Simulation summary

Crystal	Space group	Theory	R2SCAN gap with the coupling [eV]
monoclinic gallium protactinium bromide GaPaBr6	C2/m	r2SCAN + spin-orbit coupling	1.25